Cs2Hf2KMo2N8Rb in P21, temperature: 300
functional: Boltzmann equation in r²SCAN
average lattice thermal conductivity at 300 K from the Boltzmann transport equation with r2SCAN: 0.88 W/mK
smallest eigenvalue of the κ_L tensor at 300 K (r2SCAN-BTE): 0.86 W/mK
ratio of κ_L in the most conductive direction to that in the least conductive at 300 K (Boltzmann transport, r²SCAN): 1.06
average frequency-normalised phonon broadening at 300 K at the r2SCAN level: 5.4 %
proportion of the phonon thermal conductivity due to interband tunnelling at 300 K in r2SCAN: 55 %

SeTe2 in C2, temperature: 300
functional: Boltzmann equation in r²SCAN+rVV10
average lattice thermal conductivity at 300 K from the Boltzmann transport equation with r2SCAN: 1.81 W/mK
smallest eigenvalue of the κ_L tensor at 300 K (r2SCAN-BTE): 1.02 W/mK
ratio of κ_L in the most conductive direction to that in the least conductive at 300 K (Boltzmann transport, r²SCAN): 2.83
average phonon broadening relative to mode frequency at 300 K from the BTE with the r2SCAN functional: 2.20 %
fractional contribution of intermode tunnelling to κ_ph at T = 300 K from the phonon Boltzmann equation in r2SCAN: 2.06 %

stannite Cu2SiTe4Zn, temperature: 300, grain: 1
functional: Boltzmann equation in r²SCAN
average lattice thermal conductivity at 300 K from the Boltzmann transport equation with r2SCAN: 8.64 W/mK
smallest eigenvalue of the κ_L tensor at 300 K (r2SCAN-BTE): 7.36 W/mK
ratio of κ_L in the most conductive direction to that in the least conductive at 300 K (Boltzmann transport, r²SCAN): 1.26
average phonon broadening relative to mode frequency at 300 K from the BTE with the r2SCAN functional: 1.02 %
fractional contribution of intermode tunnelling to κ_ph at T = 300 K from the phonon Boltzmann equation in r2SCAN: 1.36 %
direction-averaged κ_L (r2SCAN, phonon BTE, 300 K, grain size 1 nm): 0.383 W/mK

ScGaO3 in C2/m, temperature: 300, grain: 20
functional: Boltzmann equation in r²SCAN
average lattice thermal conductivity at 300 K from the Boltzmann transport equation with r2SCAN: 21.99 W/mK
smallest eigenvalue of the κ_L tensor at 300 K (r2SCAN-BTE): 15.38 W/mK
ratio of κ_L in the most conductive direction to that in the least conductive at 300 K (Boltzmann transport, r²SCAN): 2.09
average phonon broadening relative to mode frequency at 300 K from the BTE with the r2SCAN functional: 1.00 %
fractional contribution of intermode tunnelling to κ_ph at T = 300 K from the phonon Boltzmann equation in r2SCAN: 1.00 %
r2SCAN orientationally averaged lattice thermal conductivity κ_lat for 20 nm grains at 300 K: 7.2 W/mK

Bi4SnSr4 in P-43n, temperature: 300
functional: Boltzmann equation in r²SCAN+rVV10
average lattice thermal conductivity at 300 K from the Boltzmann transport equation with r2SCAN: 0.57 W/mK
smallest eigenvalue of the κ_L tensor at 300 K (r2SCAN-BTE): 0.57 W/mK
ratio of κ_L in the most conductive direction to that in the least conductive at 300 K (Boltzmann transport, r²SCAN): 1.00
r2SCAN+vdW average phonon linewidth-to-frequency ratio at 300 K: 3.3 %
relative coherence contribution to the lattice thermal conductivity at 300 K (dispersion-corrected r2SCAN): 31 %

As2MgZn2 in Ibca
functional: Boltzmann equation in r²SCAN
average lattice thermal conductivity at 300 K from the Boltzmann transport equation with r2SCAN: 1.58 W/mK
smallest eigenvalue of the κ_L tensor at 300 K (r2SCAN-BTE): 1.50 W/mK
ratio of κ_L in the most conductive direction to that in the least conductive at 300 K (Boltzmann transport, r²SCAN): 1.14
average phonon broadening relative to mode frequency at 300 K from the BTE with the r2SCAN functional: 4.93 %
fractional contribution of intermode tunnelling to κ_ph at T = 300 K from the phonon Boltzmann equation in r2SCAN: 24.70 %

Ge2O6Sn in P42/mnm, temperature: 300
functional: Boltzmann equation in r²SCAN
average lattice thermal conductivity at 300 K from the Boltzmann transport equation with r2SCAN: 24.42 W/mK
smallest eigenvalue of the κ_L tensor at 300 K (r2SCAN-BTE): 22.60 W/mK
ratio of κ_L in the most conductive direction to that in the least conductive at 300 K (Boltzmann transport, r²SCAN): 1.24
average phonon broadening relative to mode frequency at 300 K from the BTE with the r2SCAN functional: 0.99 %
fractional contribution of intermode tunnelling to κ_ph at T = 300 K from the phonon Boltzmann equation in r2SCAN: 2.04 %